Calculated properties

formula  symmetry  case  method  result
orthorhombic Ta7Mo  Cmmm  -  r2SCAN  electrons per atom (filled shells, Ta 5d) 4.0; band centre from the Fermi level (filled shells, Ta 5d) -1.79 eV; electrons per atom (filled shells, Mo 4d) 5.4; band centre from the Fermi level (filled shells, Mo 4d) -1.95 eV
tetragonal La2PdSn8  P4/mmm  -  r2SCAN  interband ε2 (3 eV) 14; interband ε2 (5 eV) 6.0
monoclinic ordered Sr0.2Ca0.8O  C2/m  -  r2SCAN  isochoric specific heat at 298 K 0.649 J/(g K)
hexagonal Bi3(TeO6)(BO3)  P63  F_O defect, 6c site (0.21, 0.75, 0.34), most favorable growth conditions for this defect  r2SCAN with HSE06 band edges  formation energy with Fermi level in mid gap 0.55 eV
triclinic Ag5AsSe4  P1  -  r2SCAN+rVV10  field gradient Vzz (As) -14.2 ×10²¹ V/m²; field gradient's asymmetry (As) 0.19; quadrupole coupling size (As) 106 MHz; highest NQR line (As) 53.5 MHz
chalcopyrite CdSnP2  I-42d  Sn vacancy, in the growth that favours it most  r2SCAN+rVV10 with HSE06 band edges  formation energy with Fermi level in mid gap 1.83 eV
orthorhombic Cs3TaTe2S2  Pnma  -  r2SCAN+rVV10  density 4.58 g/cm³; cohesive energy 4.03 eV/atom
triclinic C6H12CoN8O8  P-1  -  r2SCAN+rVV10  energy above hull 386 meV/atom; cohesive energy 4.36 eV/atom; density 1.84 g/cm³
orthorhombic Sc6Co2Ni  Immm  -  r2SCAN  states at the Fermi level per eV per atom of its element (Sc 3d) 0.70; states at the Fermi level per eV per atom of its element (Co 3d) 0.45; states at the Fermi level per eV per atom of its element (Ni 3d) 0.23
orthorhombic AgSb5O13  Cmcm  temperature: 300 K  r2SCAN  lattice thermal conductivity 3.1 W/(m K); isotopically pure lattice thermal conductivity 3.1 W/(m K); lattice thermal conductivity in 100 nm grains 2.7 W/(m K); lattice thermal diffusivity 1.3 mm²/s; isochoric heat capacity 2.38 MJ/(m³ K); heat capacity weighted anharmonic linewidth percent of frequency 1.9
monoclinic La3Mg3Ru2  C2/m  -  r2SCAN  volume 26 Å³/atom
UNi2P2  I4/mmm  +2.25% uniaxial strain along [110]  PBEsol+SOC  net moment 0.3 μB/atom
tetragonal CrCuAl2  P4/mmm  Ni_Cr defect, site fraction 1/8  LDA  density of states within about 0.4 eV of the Fermi level 0.596 states/eV per atom; spin polarisation near the Fermi level -2.05 %; net spin moment of the cell 8.161 μB; largest spin moment on one atom 1.703 μB
BN/BiI3 van der Waals heterostructure  -  -  r2SCAN+rVV10  binding energy 11.8 meV/Å²; spacing 3.60 Å; interface dipole -0.103 eV
tetragonal BSi2As  I-42d  (001) plane strained biaxially by -0.75%  HSE06  lowest optical phonon at the zone centre (negative if imaginary) 156.8 cm⁻¹
CuInTi4Se8  R3m  -  r2SCAN  elastic constant (C11) 114 GPa; elastic constant (C12) 58.9 GPa; elastic constant (C13) 48.8 GPa; elastic constant (C33) 129 GPa; elastic constant (C44) 27.7 GPa; elastic constant (C14) 5.9 GPa